Computed values

orthorhombic perovskite SrNbO$_{3}$ was studied in r2SCAN+rVV10, where its contrast of the reflectance between polarisations at 633 nm equals 5 points.

K$_{8}$Na$_{6}$Cu$_{30}$Au$_{15}$ (P4/mmm) (wavelength: 633, thickness: 10) was studied in r2SCAN, where its contrast of the reflectance between polarisations at 633 nm equals 0 points and its redness a* less yellowness b* equals 11.

Within r2SCAN, Li$_{3}$CaY$_{12}$O$_{12}$N$_{4}$ (Im-3m) is found to have a contrast of the reflectance between polarisations at 633 nm of 0 points, a mean ε2 of the transitions between bands from 800 to 2500 nm of 1.7, a mean absorption of a small sphere in water from 700 to 1350 nm of 23.6 μm² per μm³ and a mean absorption of a small sphere in water from 400 to 700 nm of 36.5 μm² per μm³.

Within r2SCAN, Cu$_{4}$SiS$_{5}$ (I-4) is found to have a contrast of the reflectance between polarisations at 633 nm of 1 points, a mean ε2 of the transitions between bands from 800 to 2500 nm of 9.0, a mean absorption of a small sphere in water from 700 to 1350 nm of 27.1 μm² per μm³ and a mean absorption of a small sphere in water from 400 to 700 nm of 4.9 μm² per μm³.

NaMgPdAgBiSb (R3m) was studied in r2SCAN+rVV10, where its contrast of the reflectance between polarisations at 633 nm equals 1 points and its redness a* less yellowness b* equals 46.